With r²SCAN, we obtain for FeAsTe (space group P21/c) an isotopically pure average lattice thermal conductivity at 300 K (r2SCAN, BTE) of 18.39 W/(m·K) and a four-phonon contribution to the total scattering rate of heat-carrying phonons at 300 K (BTE, r2SCAN) of 2 %.

With r²SCAN, we obtain for ZnO2 (space group Pa-3) an isotopically pure average lattice thermal conductivity at 300 K (r2SCAN, BTE) of 13.15 W/(m·K) and a four-phonon contribution to the total scattering rate of heat-carrying phonons at 300 K (BTE, r2SCAN) of 6 %.